Computed values

r2SCAN, harmonic run on PtYbGe in Pnma finished: mean force constant of Ge by r2SCAN = 124 N/m